According to LDA, Fe2RuNi2Cu [#5] (parallel spin alignment) has a total magnetic moment per atom of 0.66 μB/atom.
At the TM level, BaCrS2 [#129] (under biaxial strain of +1.5% in the (001) plane) shows a total magnetic moment per atom of 1.00 μB/atom.
According to PBE+D3, Cr3B4 [#71] has a total magnetic moment per atom of 0.00 μB/atom.
At the r²SCAN level, Ni2Rh3Ir [#123] shows a total magnetic moment per atom of 0.00 μB/atom.
According to HSE06, Au2SiO3 [#19] has a total magnetic moment per atom of 0.00 μB/atom.
At the r²SCAN level, Ta4N [#15] shows a total magnetic moment per atom of 0.00 μB/atom.
At the r²SCAN+D4 level, molybdenum(IV) sulfide [#194] shows a total magnetic moment per atom of 0.00 μB/atom.
According to HSE06, Ba2RuNbO6 [P4/mmm] (P4/mmm order with 33% unlike pairs) has a total magnetic moment per atom of 0.11 μB/atom.
According to r²SCAN+rVV10, SrNiTeO6 [P312] has a total magnetic moment per atom of 0.00 μB/atom.
At the HSE06 level, CoTeS [#31] shows a total magnetic moment per atom of 0.33 μB/atom.
According to r²SCAN, Mg3WNi12 [#123] has a total magnetic moment per atom of 0.18 μB/atom.
At the r²SCAN+U level, Ca2NiMnO6 [#149] shows a total magnetic moment per atom of 0.30 μB/atom.